[r2SCAN+U] trirutile cobalt antimonate, at 600 K: lattice thermal conductivity (kL) = 12 W/m-K, lattice thermal conductivity κl in the absence of isotopic disorder = 12 W/m-K, lattice thermal conductivity of a polycrystal with 100 nm grains = 8.2 W/m-K, thermal diffusivity α (lattice only) = 3.6 mm²/s, CV per unit volume = 3.35 MJ/(m³ K), heat-capacity-weighted mean anharmonic linewidth relative to frequency (%) = 2.0
[r2SCAN+U] orthorhombic CuCdPtO₄ (Imma, no. 74): magnetization M = 0.00 μB/atom